Calculated properties

crystal; symmetry; functional; result
SrSb3; C2/m; r2SCAN meta-GGA; "unit cell volume 528.0 Å³; number of atoms in the cell 16"
SrMg8Ga4; I4/mmm; r2SCAN meta-GGA; "unit cell volume 554.8 Å³; number of atoms in the cell 26"
Ag2ZnGeTe4; I-42m; r2SCAN meta-GGA; "unit cell volume 489.9 Å³; number of formula units Z 2"
Na2Mg2PBi; P4mm; DFT (PBEsol); "unit cell volume 148.3 Å³; number of atoms in the cell 6"